crystal, space group, theory, result, experiment
Mg1 Pb1 Se1 Te1, "R3m, rhombohedral", GGA-PBEsol, softest optical mode frequency at q = 0 (negative if unstable) 64.54 cm⁻¹; orientation-averaged linear thermal expansion coefficient αL(300 K) 17.87 10⁻⁶/K; basal-plane linear expansion coefficient α⊥ at 300 K 17.47 10⁻⁶/K; linear thermal expansion coefficient parallel to the c axis at 300 K 18.66 10⁻⁶/K; mean Gruneisen parameter ⟨γ⟩ (300 K) 1.863; CP(T = 300 K) 100.04 J/(mol K), -
L21 TiNi₂Ga, -, GGA-PBEsol, softest optical mode frequency at q = 0 (negative if unstable) 123.0 cm⁻¹; orientation-averaged linear thermal expansion coefficient αL(300 K) 12.03 10⁻⁶/K; mean Gruneisen parameter ⟨γ⟩ (300 K) 2.074; CP(T = 300 K) 97.68 J/(mol K); 298.15 K entropy 129.36 J/(mol K), -
S1 Se1 Ti1, "Pnma, orthorhombic", r²SCAN, softest optical mode frequency at q = 0 (negative if unstable) 29.76 cm⁻¹; orientation-averaged linear thermal expansion coefficient αL(300 K) 19.39 10⁻⁶/K; mean Gruneisen parameter ⟨γ⟩ (300 K) 0.638; CP(T = 300 K) 69.03 J/(mol K); 298.15 K entropy 92.73 J/(mol K), -
AlInN2, Pmc21, PET-OMAD-S (machine-learned potential), softest optical mode frequency at q = 0 (negative if unstable) 87.67 cm⁻¹; orientation-averaged linear thermal expansion coefficient αL(300 K) 3.577 10⁻⁶/K; mean Gruneisen parameter ⟨γ⟩ (300 K) 0.752; CP(T = 300 K) 70.72 J/(mol K); 298.15 K entropy 66.72 J/(mol K), -
C1 N3 Ti4, "Pmmm, orthorhombic", r²SCAN, softest optical mode frequency at q = 0 (negative if unstable) 169.7 cm⁻¹; orientation-averaged linear thermal expansion coefficient αL(300 K) 6.533 10⁻⁶/K; mean Gruneisen parameter ⟨γ⟩ (300 K) 1.802; CP(T = 300 K) 146.96 J/(mol K); 298.15 K entropy 114.00 J/(mol K), -
IrCuAl6, P4/mmm, GGA-PBEsol, softest optical mode frequency at q = 0 (negative if unstable) 82.84 cm⁻¹; orientation-averaged linear thermal expansion coefficient αL(300 K) 16.64 10⁻⁶/K; mean Gruneisen parameter ⟨γ⟩ (300 K) 2.506; CP(T = 300 K) 189.04 J/(mol K); 298.15 K entropy 233.12 J/(mol K), -
ordered In₀.₄Ga₀.₂Al₀.₄N, "I4̄m2, tetragonal", r²SCAN, softest optical mode frequency at q = 0 (negative if unstable) 84.62 cm⁻¹; orientation-averaged linear thermal expansion coefficient αL(300 K) 3.255 10⁻⁶/K; mean Gruneisen parameter ⟨γ⟩ (300 K) 0.746; CP(T = 300 K) 34.96 J/(mol K); 298.15 K entropy 33.40 J/(mol K), -
MgMoCu2, P4/mmm, PET-OMAD-S (machine-learned potential), softest optical mode frequency at q = 0 (negative if unstable) 135.9 cm⁻¹; orientation-averaged linear thermal expansion coefficient αL(300 K) 13.53 10⁻⁶/K; mean Gruneisen parameter ⟨γ⟩ (300 K) 1.941; CP(T = 300 K) 95.24 J/(mol K); 298.15 K entropy 126.80 J/(mol K), -
pyrite-type Ir₃Te₈, "R3̄, rhombohedral", PET-OMAD-S (machine-learned potential), softest optical mode frequency at q = 0 (negative if unstable) 67.38 cm⁻¹; orientation-averaged linear thermal expansion coefficient αL(300 K) 8.664 10⁻⁶/K; mean Gruneisen parameter ⟨γ⟩ (300 K) 1.253; CP(T = 300 K) 267.2 J/(mol K); 298.15 K entropy 428.1 J/(mol K), -
SrO, P63/mmc, r²SCAN, softest optical mode frequency at q = 0 (negative if unstable) 117.1 cm⁻¹; orientation-averaged linear thermal expansion coefficient αL(300 K) 13.30 10⁻⁶/K; basal-plane linear expansion coefficient α⊥ at 300 K 13.57 10⁻⁶/K; linear thermal expansion coefficient parallel to the c axis at 300 K 12.77 10⁻⁶/K; mean Gruneisen parameter ⟨γ⟩ (300 K) 1.634; CP(T = 300 K) 45.36 J/(mol K), "SrO (Fm-3m): linear thermal expansion coefficient 13.1 10⁻⁶/K, Grüneisen parameter 1.74, heat capacity 10.67 cal/(mol K) (298 K); SrO (NaCl type, Fm-3m): linear thermal expansion coefficient 13.5 10⁻⁶/K; SrO (cubic, Fm-3m): linear thermal expansion coefficient 13.95 10⁻⁶/K (298 to 1473 K)"
Ca1 P2 Zr1, "R3̄m, rhombohedral", GGA-PBEsol, softest optical mode frequency at q = 0 (negative if unstable) 156.7 cm⁻¹; orientation-averaged linear thermal expansion coefficient αL(300 K) 9.995 10⁻⁶/K; basal-plane linear expansion coefficient α⊥ at 300 K 9.788 10⁻⁶/K; linear thermal expansion coefficient parallel to the c axis at 300 K 10.41 10⁻⁶/K; mean Gruneisen parameter ⟨γ⟩ (300 K) 1.423; CP(T = 300 K) 91.68 J/(mol K), -
B1 Ga3 P4, "P4̄m2, tetragonal", PET-OMAD-S (machine-learned potential), softest optical mode frequency at q = 0 (negative if unstable) 87.67 cm⁻¹; orientation-averaged linear thermal expansion coefficient αL(300 K) 4.554 10⁻⁶/K; mean Gruneisen parameter ⟨γ⟩ (300 K) 0.681; CP(T = 300 K) 166.16 J/(mol K); 298.15 K entropy 182.40 J/(mol K), -
ordered InAs₀.₈Sb₀.₂, "I4̄m2, tetragonal", PET-OMAD-S (machine-learned potential), softest optical mode frequency at q = 0 (negative if unstable) 37.31 cm⁻¹; orientation-averaged linear thermal expansion coefficient αL(300 K) 5.213 10⁻⁶/K; mean Gruneisen parameter ⟨γ⟩ (300 K) 0.574; CP(T = 300 K) 47.92 J/(mol K); 298.15 K entropy 82.54 J/(mol K), -
pyrite-type RuS2, Pa-3, r²SCAN, softest optical mode frequency at q = 0 (negative if unstable) 176.1 cm⁻¹; orientation-averaged linear thermal expansion coefficient αL(300 K) 6.541 10⁻⁶/K; mean Gruneisen parameter ⟨γ⟩ (300 K) 1.555; CP(T = 300 K) 62.64 J/(mol K); 298.15 K entropy 56.79 J/(mol K), "heat capacity 62.2 J/(mol K) (pyrite type, 298 K), standard entropy 54.4 J/(mol K) (pyrite type, 298 K)"
Cu4 In1 Sc1, "F4̄3m, cubic", r²SCAN, softest optical mode frequency at q = 0 (negative if unstable) 111.9 cm⁻¹; orientation-averaged linear thermal expansion coefficient αL(300 K) 13.68 10⁻⁶/K; mean Gruneisen parameter ⟨γ⟩ (300 K) 1.914; CP(T = 300 K) 145.02 J/(mol K); 298.15 K entropy 201.66 J/(mol K), -
GaAl2N2Sb, P21, GGA-PBEsol, softest optical mode frequency at q = 0 (negative if unstable) 97.60 cm⁻¹; orientation-averaged linear thermal expansion coefficient αL(300 K) 4.862 10⁻⁶/K; mean Gruneisen parameter ⟨γ⟩ (300 K) 0.826; CP(T = 300 K) 118.14 J/(mol K); 298.15 K entropy 125.88 J/(mol K), -
GaAl2As3, C2221, r²SCAN, softest optical mode frequency at q = 0 (negative if unstable) 82.05 cm⁻¹; orientation-averaged linear thermal expansion coefficient αL(300 K) 4.944 10⁻⁶/K; mean Gruneisen parameter ⟨γ⟩ (300 K) 0.688; CP(T = 300 K) 134.46 J/(mol K); 298.15 K entropy 169.62 J/(mol K), -
As1 Cd1 P1, "I2₁2₁2₁, orthorhombic", PET-OMAD-S (machine-learned potential), softest optical mode frequency at q = 0 (negative if unstable) 54.98 cm⁻¹; orientation-averaged linear thermal expansion coefficient αL(300 K) 8.790 10⁻⁶/K; mean Gruneisen parameter ⟨γ⟩ (300 K) 0.686; CP(T = 300 K) 69.48 J/(mol K); 298.15 K entropy 106.68 J/(mol K), -
C2 Hf3 N1, "I4/mmm, tetragonal", GGA-PBEsol, softest optical mode frequency at q = 0 (negative if unstable) 136.7 cm⁻¹; orientation-averaged linear thermal expansion coefficient αL(300 K) 5.415 10⁻⁶/K; mean Gruneisen parameter ⟨γ⟩ (300 K) 1.637; CP(T = 300 K) 115.68 J/(mol K); 298.15 K entropy 123.06 J/(mol K), -
Rh1 Ru1 Ti2, "Fm3̄m, cubic", r²SCAN, softest optical mode frequency at q = 0 (negative if unstable) 177.5 cm⁻¹; orientation-averaged linear thermal expansion coefficient αL(300 K) 8.269 10⁻⁶/K; mean Gruneisen parameter ⟨γ⟩ (300 K) 1.988; CP(T = 300 K) 96.60 J/(mol K); 298.15 K entropy 123.12 J/(mol K), -
quartz (silicon dioxide) (SiO2), "P3₂21, trigonal", GGA-PBEsol, softest optical mode frequency at q = 0 (negative if unstable) 121.5 cm⁻¹; orientation-averaged linear thermal expansion coefficient αL(300 K) 14.08 10⁻⁶/K; basal-plane linear expansion coefficient α⊥ at 300 K 15.45 10⁻⁶/K; linear thermal expansion coefficient parallel to the c axis at 300 K 11.35 10⁻⁶/K; mean Gruneisen parameter ⟨γ⟩ (300 K) 0.669; CP(T = 300 K) 45.60 J/(mol K), "linear thermal expansion coefficient 14 10⁻⁶/K (quartz, quartz sand), linear thermal expansion coefficient 13.7 10⁻⁶/K (α-quartz, single crystal, in the basal plane, 283 K), linear thermal expansion coefficient 7.97 10⁻⁶/K (quartz, along c, 273 to 353 K), Grüneisen parameter 0.667 (quartz, thermal Grüneisen parameter), heat capacity 45 J/(mol K) (quartz, 298 K)"
ordered Ge₀.₂Si₀.₈, "Imma, orthorhombic", GGA-PBEsol, softest optical mode frequency at q = 0 (negative if unstable) 75.40 cm⁻¹; orientation-averaged linear thermal expansion coefficient αL(300 K) 2.247 10⁻⁶/K; mean Gruneisen parameter ⟨γ⟩ (300 K) 0.359; CP(T = 300 K) 20.61 J/(mol K); 298.15 K entropy 22.81 J/(mol K), -
SnSiGe2, P-4m2, GGA-PBEsol, softest optical mode frequency at q = 0 (negative if unstable) 64.68 cm⁻¹; orientation-averaged linear thermal expansion coefficient αL(300 K) 5.144 10⁻⁶/K; basal-plane linear expansion coefficient α⊥ at 300 K 4.926 10⁻⁶/K; linear thermal expansion coefficient parallel to the c axis at 300 K 5.582 10⁻⁶/K; mean Gruneisen parameter ⟨γ⟩ (300 K) 0.646; CP(T = 300 K) 91.40 J/(mol K), -
ordered Al₀.₄In₀.₆N, "Imm2, orthorhombic", GGA-PBEsol, softest optical mode frequency at q = 0 (negative if unstable) 86.41 cm⁻¹; orientation-averaged linear thermal expansion coefficient αL(300 K) 3.452 10⁻⁶/K; mean Gruneisen parameter ⟨γ⟩ (300 K) 0.732; CP(T = 300 K) 36.12 J/(mol K); 298.15 K entropy 36.08 J/(mol K), -
Rh1 Ru1 Zr2, "Fm3̄m, cubic", GGA-PBEsol, softest optical mode frequency at q = 0 (negative if unstable) 139.8 cm⁻¹; orientation-averaged linear thermal expansion coefficient αL(300 K) 8.287 10⁻⁶/K; mean Gruneisen parameter ⟨γ⟩ (300 K) 1.978; CP(T = 300 K) 99.12 J/(mol K); 298.15 K entropy 146.04 J/(mol K), -
ordered Mg₀.₅Hg₀.₅SiP₂, "I4̄, tetragonal", r²SCAN, softest optical mode frequency at q = 0 (negative if unstable) 70.65 cm⁻¹; orientation-averaged linear thermal expansion coefficient αL(300 K) 4.799 10⁻⁶/K; mean Gruneisen parameter ⟨γ⟩ (300 K) 0.716; CP(T = 300 K) 84.24 J/(mol K); 298.15 K entropy 100.08 J/(mol K), -
Ga2 Mg1 Nb1, "P4/mmm, tetragonal", r²SCAN, softest optical mode frequency at q = 0 (negative if unstable) 141.3 cm⁻¹; orientation-averaged linear thermal expansion coefficient αL(300 K) 13.01 10⁻⁶/K; mean Gruneisen parameter ⟨γ⟩ (300 K) 1.794; CP(T = 300 K) 96.32 J/(mol K); 298.15 K entropy 127.28 J/(mol K), -
Al3 As1 P1 Sb1, "Cm, monoclinic", r²SCAN, softest optical mode frequency at q = 0 (negative if unstable) 84.76 cm⁻¹; orientation-averaged linear thermal expansion coefficient αL(300 K) 3.890 10⁻⁶/K; mean Gruneisen parameter ⟨γ⟩ (300 K) 0.561; CP(T = 300 K) 130.92 J/(mol K); 298.15 K entropy 159.90 J/(mol K), -
Ru2 Si1 W1, "P4/mmm, tetragonal", r²SCAN, softest optical mode frequency at q = 0 (negative if unstable) 139.2 cm⁻¹; orientation-averaged linear thermal expansion coefficient αL(300 K) 7.389 10⁻⁶/K; mean Gruneisen parameter ⟨γ⟩ (300 K) 2.444; CP(T = 300 K) 93.64 J/(mol K); 298.15 K entropy 116.04 J/(mol K), -
ordered Ge₀.₄Si₀.₆, "Imma, orthorhombic", PET-OMAD-S (machine-learned potential), softest optical mode frequency at q = 0 (negative if unstable) 68.13 cm⁻¹; orientation-averaged linear thermal expansion coefficient αL(300 K) 2.555 10⁻⁶/K; mean Gruneisen parameter ⟨γ⟩ (300 K) 0.359; CP(T = 300 K) 21.32 J/(mol K); 298.15 K entropy 25.79 J/(mol K), -
Au1 Bi1 K2, "Cmcm, orthorhombic", GGA-PBEsol, softest optical mode frequency at q = 0 (negative if unstable) 18.97 cm⁻¹; orientation-averaged linear thermal expansion coefficient αL(300 K) 34.86 10⁻⁶/K; mean Gruneisen parameter ⟨γ⟩ (300 K) 1.356; CP(T = 300 K) 102.48 J/(mol K); 298.15 K entropy 212.84 J/(mol K), -
As1 Bi1 Ca2 Mg1, "Cmc2₁, orthorhombic", PET-OMAD-S (machine-learned potential), softest optical mode frequency at q = 0 (negative if unstable) 47.75 cm⁻¹; orientation-averaged linear thermal expansion coefficient αL(300 K) 17.77 10⁻⁶/K; mean Gruneisen parameter ⟨γ⟩ (300 K) 1.397; CP(T = 300 K) 121.50 J/(mol K); 298.15 K entropy 189.85 J/(mol K), -